{"formula": "Ra3SnO", "sg": "Pm-3m", "case": "temperature: 300, bands: hse06", "xc": "Boltzmann transport with scattering in proportion to the density of states (r2SCAN's bands fitted to HSE06's, with spin-orbit coupling)", "Seebeck coefficient α (no doping, 300 K, 1/τ ∝ DOS) [μV K⁻¹]": 44}